[SevenNet-l3i5 (machine-learned potential)] CuB2SnO6 (P-1), neutral Cu-on-B antisite, 30-atom cell, from the pure elements: formation energy = 6.25 eV
[DFT-r2SCAN] AlWO4 (C2/m), platinum at the aluminum position (Pt_Al), 1 in 8: lattice constant a = 9.187 Å, lattice constant b = 5.734 Å, lattice constant c = 4.593 Å, mean distance from the doped site to its 6 nearest neighbours = 2.045 Å, change in volume per atom = 1.771 %
[PET-OMat-S (machine-learned potential)] InNi5 (C2/m) (remark: without LO-TO splitting): highest zone-center phonon = 277 cm-1
[DFT-PBEsol] MgCdZn2Se4 (I-42m): hole mass (harmonic mean over directions) = 0.281 m_e, shear modulus (Hill average) = 20.35 GPa, Young's modulus (Hill average) = 54.52 GPa, elastic constant C11 = 71.29 GPa, elastic constant C12 = 47.91 GPa, elastic constant C13 = 48.36 GPa
[DFT-r2SCAN] VMg2N3 (Cmc21) (remark: signs depend on the cell's orientation): Pockels coefficient (r33) = 3.80 pm/V, Pockels coefficient (r23) = -2.62 pm/V, Pockels coefficient (r42) = -1.96 pm/V, Pockels coefficient (r13) = -0.89 pm/V, Pockels coefficient (r51) = -0.73 pm/V
[DFT-r2SCAN] Pt6RhW (I4/mmm): field gradient Vzz (W) = -5.18 ×10²¹ V/m², field gradient's asymmetry (W) = 0.00, field gradient Vzz (Rh) = -3.36 ×10²¹ V/m², field gradient's asymmetry (Rh) = 0.00
[PET-OMAD-S (machine-learned potential)] HfTaZr2Ge2 (P4mm) (remark: without LO-TO splitting): highest zone-center phonon = 286 cm-1
[r²SCAN+rVV10] skippenite (Bi2TeSe2) (R-3m), at 300 K: lattice thermal conductivity = 1.7 W/(m K), isotopically pure lattice thermal conductivity = 1.7 W/(m K), lattice thermal conductivity in 100 nm grains = 1.3 W/(m K), lattice thermal diffusivity = 1.3 mm²/s, isochoric heat capacity = 1.31 MJ/(m³ K), heat capacity weighted anharmonic linewidth percent of frequency = 3.4 [lab value: thermal conductivity = 1.45 W/(m K) (n-type, conductivity 8.3e4 S/m)]
[HSE06 with spin–orbit coupling] kawazulite (Bi2Te2Se), mobile electrons: Seebeck coefficient at 300 K (doping 1e+18 per cm³) = -324 μV/K, Seebeck coefficient at 300 K (doping 1e+19 per cm³) = -148 μV/K, Seebeck coefficient at 300 K (doping 1e+20 per cm³) = -47 μV/K
[DFT-r2SCAN] Sr2Pt3AuGa4 (P-4m2): mean Bader charge (Sr) = 1.45 e, mean Bader charge (Pt) = -1.31 e, mean Bader charge (Au) = -0.83 e, mean Bader charge (Ga) = 0.46 e
[r²SCAN+rVV10] Pnma SrHfO3(001) on Cmc21 BaMgF4(010): work of separation = 1.01 J/m², shortest distance across = 2.42 Å, interface dipole = -0.212 eV
[DFT-r2SCAN] TlLa(CO3)2 (C2/c): nearest neighbours (C–O) = 1.27 Å, nearest neighbours (La–O) = 2.42 Å, nearest neighbours (Tl–O) = 2.87 Å
[DFT-r2SCAN] Rh6MoV (P4/mmm): states at the Fermi level = 0.61 per eV per atom
[DFT-r2SCAN] MnCu5 (Cmmm): reflectance (450 nm) = 53 %, reflectance (550 nm) = 52 %, reflectance (633 nm) = 57 %, reflectance (650 nm) = 60 %
[optPBE-vdW] PdLaCu (P-62m): density of states within about 0.2 eV of the Fermi level = 0.554 states/eV per atom
[PET-OMAD-S (machine-learned potential)] molybdenum mononitride (P63/mmc), +1.2% biaxial strain in the (10-10) plane: lowest optical phonon at the zone centre (negative if imaginary) = 110.7 cm⁻¹
[r²SCAN+U] CsMnPO3F3 (P21): mean Bader charge (Cs) = 0.93 e, mean Bader charge (Mn) = 2.00 e, mean Bader charge (P) = 3.90 e, mean Bader charge (O) = -1.51 e, mean Bader charge (F) = -0.77 e
[HSE06 with spin–orbit coupling] Ti2Sr3O5F4 (I4/mmm), mobile electrons: highest power factor over relaxation time (300 K) = 13 ×10¹⁰ W/(m K² s), highest power factor over relaxation time (600 K) = 37 ×10¹⁰ W/(m K² s), highest power factor over relaxation time (900 K) = 63 ×10¹⁰ W/(m K² s)
[DFT-PBEsol] GaScO3 (R-3c) (remark: without LO-TO splitting): highest zone-center phonon = 689 cm-1
[r²SCAN+rVV10] CeCl3F (C2/m): distance to the next valence band = 0.00 eV
[DFT-r2SCAN] NaLi2GdBi2 (P-3m1): sizes of spin moments (with spin-orbit coupling, Gd) = 7.07 μB
[DFT-r2SCAN] MgNi2Sn (P63/mmc): unscreened plasma energy of free electrons = 5.23 eV, least unscreened plasma energy over polarisations = 5.11 eV, lowest plasmon = 14.15 eV, sunlight absorbed by an opaque piece = 48 %, daylight through a 10 nm film = 43 %, width of hyperbolic range = 0.00 eV
[DFT-PBEsol] Ir3Sn7 (Im-3m): density = 11.32 g/cm³, energy above competing phases = -16 meV/atom, states at Fermi level = 0.13 per eV per atom
[DFT-r2SCAN] Rb2CuV2O12P2 (P21/c): hole mass (normal to the bc plane) = 5.1 m_e, hole mass (along b) = 39 m_e
[DFT-r2SCAN] AlIrLa (Pnma) (remark: metallic, and in good metals electrons carry most of the heat): bulk over shear modulus = 3.97, longitudinal sound speed = 3.79 km/s, transverse sound speed = 1.65 km/s, mean sound speed = 1.86 km/s, Debye temperature = 201 K, minimum lattice thermal conductivity = 0.52 W/(m K)
[r²SCAN with spin–orbit coupling] CuBaP (P63/mmc) (remark: The undoped crystal's own electrons and holes change the coefficient by 10 μV/K or more up to 10²⁰ per cm³ at 300 K, up to 10²¹ at 600 K and up to 10²¹ at 900 K, and the second set's often at heavier doping and lower temperature too. Those values, of which some even have their sign reversed, hang on the overlap, and on giving electrons and holes the same relaxation time. r2SCAN can close a real gap. HSE06 gives these bands no gap): undoped conductivity over relaxation time (a, 300 K) = 49 ×10¹⁸ per Ω m s, undoped conductivity over relaxation time (a, 600 K) = 52 ×10¹⁸ per Ω m s, undoped conductivity over relaxation time (a, 900 K) = 57 ×10¹⁸ per Ω m s, undoped conductivity over relaxation time (c, 300 K) = 19 ×10¹⁸ per Ω m s, undoped conductivity over relaxation time (c, 600 K) = 19 ×10¹⁸ per Ω m s, undoped conductivity over relaxation time (c, 900 K) = 20 ×10¹⁸ per Ω m s
[DFT-PBEsol] GaAlAsSb (Pmc21): lowest optical phonon at the zone centre (negative if imaginary) = 45.58 cm⁻¹
[DFT-r2SCAN] HfNbAg (P4/nmm): states at the Fermi level per eV per atom of its element (Hf 5d) = 0.84, states at the Fermi level per eV per atom of its element (Nb 4d) = 0.99, states at the Fermi level per eV per atom of its element (Ag 4d) = 0.044
[r²SCAN+U] UK2Cl6 (P-1): energy above hull = 9 meV/atom, density = 3.01 g/cm³
[DFT-r2SCAN] Fe3Ni5 (Cmmm): density of states within about 0.2 eV of the Fermi level = 0.571 states/eV per atom, spin polarisation near the Fermi level = -54.47 %, largest spin moment on one atom = 3.065 μB
[r²SCAN+U] IrFeSrO5 (P-1): electrons per atom (filled shells, Fe 3d) = 5.8, band centre from the valence band top (filled shells, Fe 3d) = -6.00 eV, electrons per atom (filled shells, Ir 5d) = 6.3, band centre from the valence band top (filled shells, Ir 5d) = -4.41 eV, electrons per atom (filled shells, O 2p) = 5.0, band centre from the valence band top (filled shells, O 2p) = -3.77 eV
[r²SCAN+rVV10 with HSE06 band edges] cubic ZnS(110) covered by cubic ScNi2(110) (remark: this method failed a lab check: a barrier's change between two metals on one substrate): electron barrier = 1.13 eV, hole barrier = 2.27 eV